Simulation summary

compound & space group & theory & average volume per atom [Å³ per atom] \\
\hline
Y3S4 & I4/mmm & r²SCAN & 23.7 \\